DFT results

formula	symmetry	system	functional	remark	result
SrAg2HfF8	#47	-	DFT (r2SCAN)	-	average volume per atom 15 Å³ per atom
Fe3NiP2	#26	-	DFT (r2SCAN)	-	first-neighbor distance r(Fe–P) 2.14 Å; first-neighbor distance r(Ni–P) 2.30 Å
PrRhC2	Amm2	-	DFT (r2SCAN)	-	stiffness matrix element C44 105 GPa; stiffness matrix element C55 58.2 GPa; stiffness matrix element C66 66.4 GPa
Ba2CaRe2N6	#12	-	DFT (r2SCAN)	-	enthalpy of formation -0.9 eV atom⁻¹
Co2N	#58	+2.4% biaxial strain in the (001) plane, other dimensions held	DFT (r2SCAN)	without LO-TO splitting	highest phonon wavenumber at q = 0 (without LO–TO splitting) 570 cm-1
alpha-V2O5	Pmmn	+0.5% biaxial strain in the (001) plane	DFT (r2SCAN)	-	maximum distance from O to its first-shell neighbors 2.032 Å; out-of-plane strain ε⊥ for the (001) orientation -0.967 %
Na5PbO5	#12	-	DFT (r2SCAN)	-	density of states at the Fermi energy including spin-orbit interaction 0.26 per eV per atom
Te4O9	#148	vacancy on the O sublattice (V(O)), site 18f at 0.02 0.17 0.26, in equilibrium with the phases into which the crystal would decompose	r2SCAN+rVV10 with HSE06 band edges	further charges may be stable	defect formation enthalpy with the Fermi energy at midgap 1.32 eV
YSi3	#139	-	DFT (r2SCAN)	-	crystallographic density Dx 4.07 g/cc; energy above the lowest-energy combination of other phases 161 meV per atom; E_coh 4.85 eV atom⁻¹; Fermi-level density of states 0.34 per eV per atom
Nb2NiOsSn2	#122	-	DFT (r2SCAN)	-	me* 0.80 m_e
MnCoLi2	#123	-	PBEsol+DMFT	-	maximum long-time d-shell magnetic moment in the paramagnetic phase 3.197 μ_B; maximum instantaneous local moment of a d shell 3.407 μ_B
TlGaS2	#140	-	PBEsol+D3	-	electronic DOS in a window of about ±0.2 eV centered on the Fermi energy 0.132 states/eV per atom
Ta2V4O9	#165	-	DFT (r2SCAN)	-	average volume per atom 11 Å³ per atom
CsRb2PuF6	#14	-	DFT (r2SCAN)	-	spontaneous magnetization 0.25 T
KRbLaBiSe4	#10	-	PET-OMat-S (machine-learned potential)	-	enthalpy of formation -1.3 eV atom⁻¹
Li2Mn(CO3)(PO4)	P21/m	-	r2SCAN+U	-	spontaneous magnetization 0.35 T
BaSeF6	C2	-	DFT (PBEsol)	-	average volume per atom 15 Å³ per atom
Cs2MnI6	#225	-	HSEsol	-	highest spin moment of any atom 4.019 μ_B
Rb3KMn2Cl9	#164	-	r2SCAN+U+rVV10	-	net magnetization 0.6 μ_B/atom
Ca2Pt3ZnGe4	#115	-	DFT (r2SCAN)	-	reflectance at 450 nm 43 %; reflectance at 550 nm 53 %; reflectance at 633 nm 60 %; reflectance at 650 nm 60 %
TiIrAu	-	slab model of the (100) surface, about 13 Å thick (on the ordered crystal's own axes), with Ag for the outermost Au	DFT (LDA)	-	electronic DOS in a window of about ±0.2 eV centered on the Fermi energy 0.675 states/eV per atom
La3Co2Sn3	#12	-	DFT (r2SCAN)	-	La-5d N(EF) per eV per La atom 0.48; La-4f N(EF) per eV per La atom 0.065; Co-3d N(EF) per eV per Co atom 0.56; Sn-5s N(EF) per eV per Sn atom 0.024; Sn-5p N(EF) per eV per Sn atom 0.24
RbBa2Ni2F11	I4/mmm	-	hybrid DFT (HSE06)	-	calculated energy band gap 3.2 eV
Na3Bi2MnS6	C2/m	-	hybrid DFT (HSE06)	-	calculated direct gap Eg^dir 0.57 eV; calculated band gap including spin-orbit coupling 0.48 eV